Computed values

With PBE, we obtain for GaAlP2 in Cm an average nearest-neighbor distance at the 4-coordinate P site of 2.385 Å.